DFT results

At the DFT (r2SCAN) level, PScZr2 (Cmcm) shows a scandium electric field gradient (Vzz) of -2.35 ×10²¹ V/m², an electric field gradient asymmetry η at the scandium nucleus of 0.84, a modulus of the scandium nuclear quadrupole coupling e²Qq/h of 12.5 MHz, a frequency of the uppermost Sc NQR line of 2.48 MHz, a zirconium electric field gradient (Vzz) of 1.53 ×10²¹ V/m² and an electric field gradient asymmetry η at the zirconium nucleus of 0.50.
At the r²SCAN+U level, FeGaO6Pt (P-31c) shows an oxygen electric field gradient (Vzz) of 8.56 ×10²¹ V/m², an electric field gradient asymmetry η at the oxygen nucleus of 0.62, a modulus of the oxygen nuclear quadrupole coupling e²Qq/h of 5.30 MHz and a frequency of the uppermost O NQR line of 1.49 MHz.
According to DFT (r2SCAN), BaNiAs2 (Cmcm) has a barium electric field gradient (Vzz) of 1.38 ×10²¹ V/m², an electric field gradient asymmetry η at the barium nucleus of 0.65, a modulus of the barium nuclear quadrupole coupling e²Qq/h of 7.88 MHz, a frequency of the uppermost Ba NQR line of 4.21 MHz, a nickel electric field gradient (Vzz) of -1.66 ×10²¹ V/m² and an electric field gradient asymmetry η at the nickel nucleus of 0.39.
At the DFT (r2SCAN) level, LaO11Sr2Ta3 (Immm) shows a strontium electric field gradient (Vzz) of 10.8 ×10²¹ V/m², an electric field gradient asymmetry η at the strontium nucleus of 0.63, a modulus of the strontium nuclear quadrupole coupling e²Qq/h of 79.8 MHz, a frequency of the uppermost Sr NQR line of 12.9 MHz, a lanthanum electric field gradient (Vzz) of 9.45 ×10²¹ V/m² and an electric field gradient asymmetry η at the lanthanum nucleus of 0.70.
According to DFT (r2SCAN), Ag5Au2Sn (Pbam) has a tin electric field gradient (Vzz) of -3.37 ×10²¹ V/m² and an electric field gradient asymmetry η at the tin nucleus of 0.51.
According to r²SCAN+rVV10, magnesium selenide (MgSe) (P63/m) has a magnesium electric field gradient (Vzz) of 0.76 ×10²¹ V/m², an electric field gradient asymmetry η at the magnesium nucleus of 0.62, a modulus of the magnesium nuclear quadrupole coupling e²Qq/h of 3.67 MHz, a frequency of the uppermost Mg NQR line of 1.03 MHz, a selenium electric field gradient (Vzz) of -3.32 ×10²¹ V/m² and an electric field gradient asymmetry η at the selenium nucleus of 0.55.
At the DFT (r2SCAN) level, LaNi2P4 (I4/mmm) shows a lanthanum electric field gradient (Vzz) of -13.6 ×10²¹ V/m², an electric field gradient asymmetry η at the lanthanum nucleus of 0.00, a modulus of the lanthanum nuclear quadrupole coupling e²Qq/h of 67.7 MHz, a frequency of the uppermost La NQR line of 14.5 MHz, a nickel electric field gradient (Vzz) of -1.63 ×10²¹ V/m² and an electric field gradient asymmetry η at the nickel nucleus of 0.00.
According to DFT (r2SCAN), CDy2N2O2 (P-3m1) has a carbon electric field gradient (Vzz) of -4.22 ×10²¹ V/m², an electric field gradient asymmetry η at the carbon nucleus of 0.00, an oxygen electric field gradient (Vzz) of -0.67 ×10²¹ V/m², an electric field gradient asymmetry η at the oxygen nucleus of 0.00, a modulus of the oxygen nuclear quadrupole coupling e²Qq/h of 0.418 MHz and a frequency of the uppermost O NQR line of 0.125 MHz.